BeCd3Te4 in P-43m, H(i), in the growth that favours it most by r²SCAN+rVV10 with HSE06 band edges => formation energy (charge +1, Fermi level at VBM) 1.08 eV, formation energy (charge -1, Fermi level at VBM) 2.82 eV
scheelite-type barium tungsten oxide, H(i), in the growth that favours it most by r²SCAN with HSE06 band edges => formation energy (charge +1, Fermi level at VBM) -1.93 eV, formation energy (charge 0, Fermi level at VBM) 2.79 eV, formation energy (charge -1, Fermi level at VBM) 6.29 eV
N2WZn in P63/mmc, H(i), in the growth that favours it most by r²SCAN with HSE06 band edges => formation energy (charge +1, Fermi level at VBM) 2.31 eV, formation energy (charge 0, Fermi level at VBM) 3.26 eV, formation energy (charge -1, Fermi level at VBM) 4.25 eV
Ag2HgGeS4 in Pc, Ge on Hg's site, in the growth that favours it most by r²SCAN with HSE06 band edges (remark: further charges may be stable) => formation energy (charge +2, Fermi level at VBM) -0.98 eV, formation energy (charge +1, Fermi level at VBM) -0.10 eV, formation energy (charge 0, Fermi level at VBM) 0.70 eV
marcasite-type iron diselenide in Pnnm, Sb(Se), in the growth that favours it most by r²SCAN with HSE06 band edges => formation energy (charge -1, Fermi level at VBM) 2.44 eV
rhombohedral Sb2Te3 in R-3m, N on Te's site, site 6c at 0 0 0.21, in the growth that favours it most by r²SCAN+rVV10 with HSE06 band edges => formation energy (charge 0, Fermi level at VBM) 2.78 eV, formation energy (charge -1, Fermi level at VBM) 2.78 eV
Be2N2Sr in I4/mcm, V(Sr), in the growth that favours it most by r²SCAN with HSE06 band edges (remark: further charges may be stable) => formation energy (charge -1, Fermi level at VBM) 5.88 eV, formation energy (charge -2, Fermi level at VBM) 6.68 eV
Ba2Na2O2S4U in P-1, F(S), site 2i at 0.32 0.66 0.82, in the growth that favours it most by r²SCAN with HSE06 band edges => formation energy (charge +1, Fermi level at VBM) -0.74 eV, formation energy (charge 0, Fermi level at VBM) 0.57 eV
WMoSe4 in P-6m2, W vacancy, in the growth that favours it most by r²SCAN+rVV10 with HSE06 band edges => formation energy (charge 0, Fermi level at VBM) 3.38 eV, formation energy (charge -1, Fermi level at VBM) 3.96 eV, formation energy (charge -2, Fermi level at VBM) 4.98 eV, formation energy (charge -3, Fermi level at VBM) 6.63 eV
Al2BeN4Si in I-42m, B(Si), in the growth that favours it most by r²SCAN with HSE06 band edges (remark: further charges may be stable) => formation energy (charge +2, Fermi level at VBM) 1.45 eV, formation energy (charge +1, Fermi level at VBM) 2.63 eV, formation energy (charge 0, Fermi level at VBM) 3.20 eV, formation energy (charge -1, Fermi level at VBM) 4.97 eV
rhombohedral bismuth iodide, Sn(Bi), in equilibrium with the phases into which the crystal would decompose by r²SCAN+rVV10 with HSE06 band edges => formation energy (charge +1, Fermi level at VBM) -0.26 eV, formation energy (charge 0, Fermi level at VBM) 0.63 eV, formation energy (charge -1, Fermi level at VBM) 1.99 eV
indium(II) oxide (InO) in I4/mmm, S(O), in the growth that favours it most by r²SCAN with HSE06 band edges => formation energy (charge +1, Fermi level at VBM) 1.75 eV, formation energy (charge 0, Fermi level at VBM) 1.65 eV
AlGa3N4 in Pm, V(Ga), site 1a at 0.5 0 0.67, in the growth that favours it most by r²SCAN with HSE06 band edges => formation energy (charge +3, Fermi level at VBM) 5.12 eV, formation energy (charge +2, Fermi level at VBM) 5.99 eV, formation energy (charge 0, Fermi level at VBM) 7.00 eV, formation energy (charge -1, Fermi level at VBM) 8.68 eV, formation energy (charge -2, Fermi level at VBM) 10.77 eV, formation energy (charge -3, Fermi level at VBM) 13.42 eV
R-niobia, Li(i), in the growth that favours it most by r²SCAN with HSE06 band edges => formation energy (charge +1, Fermi level at VBM) -2.56 eV, formation energy (charge 0, Fermi level at VBM) 1.15 eV
AlNO2Zn2 in Cmc21, C(O), in equilibrium with the phases into which the crystal would decompose by r²SCAN with HSE06 band edges (remark: further charges may be stable) => formation energy (charge +2, Fermi level at VBM) 2.42 eV, formation energy (charge +1, Fermi level at VBM) 3.68 eV, formation energy (charge 0, Fermi level at VBM) 5.06 eV, formation energy (charge -1, Fermi level at VBM) 7.33 eV
Hf3SiO8 in I-42m, N on O's site, site 8i at 0.2 0.2 0.42, in the growth that favours it most by r²SCAN with HSE06 band edges => formation energy (charge +3, Fermi level at VBM) -2.33 eV, formation energy (charge -1, Fermi level at VBM) 4.13 eV
antifluorite disodium selenide in Fm-3m, Br(Se), in the growth that favours it most by r²SCAN+rVV10 with HSE06 band edges => formation energy (charge +1, Fermi level at VBM) -2.25 eV, formation energy (charge 0, Fermi level at VBM) 0.71 eV
Cd2H2O6S in C2/c, C(O), site 8f at 0.11 0.42 0.41, in the growth that favours it most by r²SCAN with HSE06 band edges => formation energy (charge +2, Fermi level at VBM) 0.04 eV, formation energy (charge +1, Fermi level at VBM) 2.28 eV, formation energy (charge -1, Fermi level at VBM) 9.08 eV, formation energy (charge -2, Fermi level at VBM) 13.13 eV
MgSiP2 in Pna21, Al on Si's site, in the growth that favours it most by r²SCAN with HSE06 band edges (remark: further charges may be stable) => formation energy (charge +2, Fermi level at VBM) 1.91 eV, formation energy (charge +1, Fermi level at VBM) 1.48 eV, formation energy (charge -1, Fermi level at VBM) 1.70 eV
Ca3O9Si2Zr in P21/c, Co(Zr), in the growth that favours it most by r²SCAN with HSE06 band edges => formation energy (charge 0, Fermi level at VBM) 2.06 eV, formation energy (charge -1, Fermi level at VBM) 4.02 eV, formation energy (charge -2, Fermi level at VBM) 7.71 eV
Cl3NbSe in P2/c, H(i), in the growth that favours it most by r²SCAN+rVV10 with HSE06 band edges => formation energy (charge +1, Fermi level at VBM) 0.90 eV, formation energy (charge 0, Fermi level at VBM) 1.74 eV, formation energy (charge -1, Fermi level at VBM) 3.06 eV
Ba2InNbO6 in Fm-3m, O vacancy, in the growth that favours it most by r²SCAN with HSE06 band edges (remark: further charges may be stable) => formation energy (charge +2, Fermi level at VBM) -4.47 eV, formation energy (charge +1, Fermi level at VBM) -1.41 eV, formation energy (charge 0, Fermi level at VBM) 1.66 eV, formation energy (charge -1, Fermi level at VBM) 6.08 eV, formation energy (charge -2, Fermi level at VBM) 10.82 eV
Ca4LaO(BO3)3 in Cm, F on O's site, site 2a at 0.17 0 0.08, in the growth that favours it most by r²SCAN with HSE06 band edges => formation energy (charge +1, Fermi level at VBM) -3.22 eV, formation energy (charge 0, Fermi level at VBM) 1.92 eV, formation energy (charge -1, Fermi level at VBM) 7.31 eV
indium sulphide (In2S3) in I41/amd, O(S), site 16h at 0 0.01 0.08, in the growth that favours it most by r²SCAN with HSE06 band edges => formation energy (charge 0, Fermi level at VBM) 0.60 eV